First-principles data

According to PBE, ZrHfN<sub>2</sub> [P4/mmm, no. 123] has a unit-cell volume of 47.61 Å³ and a number of formula units Z of 1.
At the rSCAN level, AgY [Pm-3m] shows a unit cell volume (Z = 1) of 47.67 Å³.
At the r²SCAN level, TaAg5Pt3 [Imm2] shows a conventional cell volume of 299.8 Å³ and a number of atoms in the cell of 18.
At the PBEsol level, AlTl<sub>2</sub>H<sub>5</sub> [P4/mmm, no. 123] shows a volume of the conventional unit cell of 118.4 Å³ and a number of formula units Z of 1.
At the r²SCAN+rVV10 level, Sn<sub>2</sub>Na<sub>2</sub>S<sub>3</sub> [Cm, no. 8] shows a unit-cell volume of 708.7 Å³ and a number of formula units Z of 4.
According to HSE06+D3, Cu<sub>3</sub>NaTe<sub>2</sub> [R-3m, no. 166] has a unit cell volume (hexagonal axes, Z = 3) of 345.4 Å³.
At the PBEsol level, In<sub>2</sub>PSb [P2<sub>1</sub>/m, no. 11] shows a volume of the unit cell of 187.7 Å³ and a number of atoms in the cell of 8.
According to r²SCAN, Ga<sub>4</sub>Cu<sub>8</sub>Mn<sub>2</sub>TiHf [I4/mmm, no. 139] has a unit cell volume (32 atoms) of 432.0 Å³.